YCr2Fe2 (space group I4/mmm); r2SCAN; convex hull distance ΔE$_{hull}$ 318 meV per atom; cohesive energy E$_{c}$ 3.78 eV atom⁻¹; density of states at the Fermi level 0.70 per eV per atom; unenhanced Sommerfeld coefficient γ 8.20 mJ/(mol K²); crystallographic density D$_{x}$ 6.28 g/cm3
Ag3SeF2 (space group Immm); r2SCAN; convex hull distance ΔE$_{hull}$ 0.0 meV per atom; cohesive energy E$_{c}$ 3.00 eV atom⁻¹; density of states at the Fermi level 0.24 per eV per atom; unenhanced Sommerfeld coefficient γ 3.42 mJ/(mol K²); crystallographic density D$_{x}$ 7.28 g/cm3
Hf$_{2}$MoZn$_{2}$ (space group Cmmm, No. 65); r2SCAN; convex hull distance ΔE$_{hull}$ 100 meV per atom; cohesive energy E$_{c}$ 4.39 eV atom⁻¹; density of states at the Fermi level 0.73 per eV per atom; unenhanced Sommerfeld coefficient γ 8.65 mJ/(mol K²); crystallographic density D$_{x}$ 10.95 g/cm3; formation energy per atom including spin-orbit coupling -0.137 eV atom⁻¹
Sr2Pt3ZnAl4 (space group P-4m2); r2SCAN; convex hull distance ΔE$_{hull}$ 37 meV per atom; cohesive energy E$_{c}$ 4.52 eV atom⁻¹; density of states at the Fermi level 0.52 per eV per atom; unenhanced Sommerfeld coefficient γ 12.2 mJ/(mol K²); crystallographic density D$_{x}$ 7.79 g/cm3; formation energy per atom including spin-orbit coupling -0.862 eV atom⁻¹
BaNi$_{2}$Cu (space group R3m, No. 160); r2SCAN; convex hull distance ΔE$_{hull}$ 29 meV per atom; cohesive energy E$_{c}$ 3.80 eV atom⁻¹; density of states at the Fermi level 0.59 per eV per atom; unenhanced Sommerfeld coefficient γ 5.60 mJ/(mol K²); crystallographic density D$_{x}$ 6.65 g/cm3
Sc$_{4}$Co$_{3}$Pd (space group P4/mmm, No. 123); r2SCAN; convex hull distance ΔE$_{hull}$ 15 meV per atom; cohesive energy E$_{c}$ 4.75 eV atom⁻¹; density of states at the Fermi level 0.36 per eV per atom; unenhanced Sommerfeld coefficient γ 6.72 mJ/(mol K²); crystallographic density D$_{x}$ 5.92 g/cm3
CoRh2 (space group P4/nmm); r2SCAN; convex hull distance ΔE$_{hull}$ 43 meV per atom; cohesive energy E$_{c}$ 5.18 eV atom⁻¹; density of states at the Fermi level 1.12 per eV per atom; unenhanced Sommerfeld coefficient γ 7.89 mJ/(mol K²); crystallographic density D$_{x}$ 11.37 g/cm3
NaBaFe$_{4}$As$_{4}$ (space group Cmmm, No. 65); r2SCAN; convex hull distance ΔE$_{hull}$ 0.0 meV per atom; cohesive energy E$_{c}$ 3.82 eV atom⁻¹; density of states at the Fermi level 0.44 per eV per atom; unenhanced Sommerfeld coefficient γ 10.3 mJ/(mol K²); crystallographic density D$_{x}$ 5.50 g/cm3
ZrNbZn$_{6}$ (space group P4/mmm, No. 123); r2SCAN; convex hull distance ΔE$_{hull}$ 27 meV per atom; cohesive energy E$_{c}$ 2.86 eV atom⁻¹; density of states at the Fermi level 0.47 per eV per atom; unenhanced Sommerfeld coefficient γ 8.96 mJ/(mol K²); crystallographic density D$_{x}$ 7.66 g/cm3
Cs$_{2}$Pa$_{2}$PuTe$_{6}$ (space group C2/m, No. 12); r2SCAN+rVV10; convex hull distance ΔE$_{hull}$ 20 meV per atom; cohesive energy E$_{c}$ 4.34 eV atom⁻¹; density of states at the Fermi level 0.53 per eV per atom; unenhanced Sommerfeld coefficient γ 13.6 mJ/(mol K²); crystallographic density D$_{x}$ 6.02 g/cm3; formation energy per atom including spin-orbit coupling -1.231 eV atom⁻¹
Th$_{6}$AsSe$_{2}$S$_{3}$ (space group C2/m, No. 12); r2SCAN; convex hull distance ΔE$_{hull}$ 2 meV per atom; cohesive energy E$_{c}$ 6.24 eV atom⁻¹; density of states at the Fermi level 0.58 per eV per atom; unenhanced Sommerfeld coefficient γ 16.4 mJ/(mol K²); crystallographic density D$_{x}$ 9.53 g/cm3; formation energy per atom including spin-orbit coupling -1.855 eV atom⁻¹
La7Co4InGe12 (space group P4/m); r2SCAN; convex hull distance ΔE$_{hull}$ 78 meV per atom; cohesive energy E$_{c}$ 4.61 eV atom⁻¹; density of states at the Fermi level 0.41 per eV per atom; unenhanced Sommerfeld coefficient γ 23.5 mJ/(mol K²); crystallographic density D$_{x}$ 7.23 g/cm3